First-principles data

| Crystal | Symmetry | Theory | Remark | Net moment per formula unit [μB] |
|---|---|---|---|---|
| MgZr3Co2 intermetallic | No. 123 | LDA | - | 0.00 |
| lead iron bismuth oxide (Pb2FeBiO6) | No. 123 | LAK | another spin order may be lower | 4.47 |
| hafnium vanadium oxide (HfVO4) | No. 4 | PBEsol+U | another spin order may be lower | 1.00 |
| LaNi2B2C | No. 139 | r2SCAN | - | 0.00 |
| rhombohedral NiS | - | r2SCAN+D4 | in its own antiferromagnetic order | 0.00 |
| CoNiPd2 intermetallic | No. 25 | PBE | another spin order may be lower | 3.16 |
| magnesium iron oxide (MgFe2O4) | No. 74 | vdW-DF-cx | - | 0.09 |
| potassium beryllium telluride (K2BeTe2) | No. 72 | r2SCAN | - | 0.00 |
| EuPd3 intermetallic | No. 221 | PBEsol+SOC | other calculations of this phase find no net moment | 6.32 |
| strontium gallium phosphide (Sr3GaP3) | No. 64 | r2SCANh | - | 0.00 |
| cobalt chromium telluride (CoCr3Te6) | No. 163 | r2SCAN | - | 9.17 |
| SiTe2 | No. 72 | rev-vdW-DF2 | - | 0.00 |
| copper zinc antimonide (CuZnSb) | No. 216 | r2SCAN | - | 0.00 |
| Rh18Zn10SnB8 | P4/mbm | r2SCAN | - | 0.00 |
| La2TaON3 | I4mm | r2SCAN | - | 0.00 |
| TiNi4IrAl2 intermetallic | No. 139 | r2SCAN | - | 0.00 |